formula	symmetry	theory	remark	result
ScLa2Al2	Cmmm, No. 65	mBEEF	doubtful: it relaxed to a cell whose proportions differ from the given one's by over 8%	conventional cell volume (Z = 2) 275.6 Å³; volume per atom 27.56 Å³
KNaCaCl4	Imma, No. 74	r²SCAN+rVV10	-	conventional cell volume 844.5 Å³; number of formula units Z 4
Y2ZrN3	C2/m, No. 12	MACE-MPA-0 (machine-learned potential)	-	conventional cell volume 165.5 Å³; number of formula units Z 2
NiCu2Sn4	C2/m, No. 12	PBEsol	-	conventional cell volume (14 atoms) 260.2 Å³
CaZrN2	R-3m	HSE06	-	conventional cell volume (hexagonal axes, 12 atoms) 158.1 Å³
La6C2SnSb	Fm-3m, No. 225	PBEsol	-	conventional cell volume (Z = 4) 1080 Å³
CsAu3S2	P-3m1, No. 164	SCAN	-	conventional cell volume (6 atoms) 176.0 Å³; volume per atom 29.33 Å³
CaCo4O8	C2/m, No. 12	r²SCANh	-	conventional cell volume 295.1 Å³; number of formula units Z 2
TiSSe	P3m1, No. 156	rev-vdW-DF2	-	conventional cell volume 123.0 Å³; number of atoms in the cell 6
ScYN2	P4/mmm, No. 123	PET-OMat-S (machine-learned potential)	-	conventional cell volume 52.93 Å³; number of atoms in the cell 4
Rb2AuCuSe2	C2/m, No. 12	PET-MAD-S 1.6 (machine-learned potential)	-	conventional cell volume 411.7 Å³; number of formula units Z 2
CaPdIn4	Cmcm, No. 63	r²SCAN+rVV10	-	conventional cell volume (Z = 4) 557.3 Å³